Task: estimate the r²SCAN result for cubic Rb2HfTeO6 (space group Fm-3m).
Answer: volume of the conventional unit cell (40 atoms) 532.8 Å³

Q: What does GGA-PBE give for face-centered cubic Ti?
A: The unit cell volume (4 atoms) is 69.52 Å³.

Q: What does r2SCAN+rVV10 give for perovskite KZnF3?
A: The volume of the unit cell is 65.30 Å³, the number of atoms in the cell is 5 and the volume per atom is 13.06 Å³.

Q: What does rigid-ion Morse (force field) give for BaMgO2 (space group P4/nmm)?
A: The unit cell volume is 121.8 Å³ and the number of formula units Z is 2.

Q: What does r²SCAN give for orthorhombic Ta5Pt3 (space group Cmmm)?
A: The cell volume is 267.9 Å³ and the number of formula units Z is 2.

Q: What does PET-OMAD-S (machine-learned potential) give for orthorhombic GeSi9 (space group Imm2)?
A: The cell volume is 405.2 Å³, the number of formula units Z is 2 and the volume per atom is 20.26 Å³.

Task: estimate the HISS result for NbNi (space group P4/nmm).
Answer: unit-cell volume (4 atoms) 56.60 Å³

Q: What does PET-MAD-S 1.6 (machine-learned potential) give for L12 TiZn3 (space group Pm-3m)?
A: The volume of the conventional unit cell is 58.07 Å³, the number of formula units Z is 1 and the volume per atom is 14.52 Å³.

Task: estimate the r²SCAN result for MgBeSiS4 (space group I-4).
Answer: cell volume V (Z = 2) 279.9 Å³

Q: What does GGA-PBEsol give for orthorhombic Ba2CdSb2 (space group Cmc2_1)?
A: The volume of the unit cell (20 atoms) is 733.0 Å³ and the volume per atom is 36.65 Å³.

Q: What does DFT-LDA give for monoclinic Sc2GaN3 (space group C2/c)?
A: The conventional cell volume (Z = 4) is 250.8 Å³.

Task: estimate the MACE-MPA-0 (machine-learned potential) result for cubic Hf4Co7Ge6 (space group Im-3m).
Answer: cell volume V 481.2 Å³, number of atoms in the cell 34 and volume per atom 14.15 Å³

Task: estimate the rVV10 result for C20H20S2 (space group P-1).
Answer: unit cell volume (42 atoms) 392.3 Å³

Task: estimate the GGA-PBEsol result for monoclinic Pd6SnAs (space group C2/m).
Answer: conventional cell volume (16 atoms) 244.4 Å³ and volume per atom 15.28 Å³

Task: estimate the r²SCAN result for CaSnF6 (space group Fm-3m).
Answer: unit cell volume (Z = 4) 598.4 Å³

Task: estimate the r²SCAN result for Cs3AgCoO4 (space group Immm).
Answer: unit cell volume 950.8 Å³, number of formula units Z 4 and volume per atom 26.41 Å³

Task: estimate the r²SCAN result for hcp Zn (space group P63/mmc).
Answer: unit cell volume (2 atoms) 28.68 Å³

Task: estimate the r²SCAN result for tetragonal MgAu2Zn (space group P4/mmm).
Answer: cell volume V 66.04 Å³ and number of formula units Z 1

Task: estimate the GGA-PBEsol result for trigonal In6PAs5 (space group P3m1).
Answer: volume of the unit cell 332.7 Å³ and number of atoms in the cell 12

Q: What does r²SCAN give for orthorhombic HfAsN3 (space group Pmn2_1)?
A: The volume of the conventional unit cell is 134.6 Å³ and the number of atoms in the cell is 10.

Q: What does r²SCAN give for tetragonal Hf4RuZn3 (space group P4/mmm)?
A: The unit cell volume (Z = 1) is 139.5 Å³ and the volume per atom is 17.44 Å³.

Task: estimate the GGA-PBEsol result for Cu2Ni3Pd2 (space group Cm).
Answer: volume of the unit cell (14 atoms) 167.0 Å³ and volume per atom 11.93 Å³

Task: estimate the PBE+D3(BJ) result for hexagonal ZrCl3 (space group P6_3/mcm).
Answer: volume of the unit cell (8 atoms) 208.6 Å³

Task: estimate the r2SCAN+U result for trigonal Mn4Ta2O9 (space group P-3c1).
Answer: volume of the unit cell (30 atoms) 352.2 Å³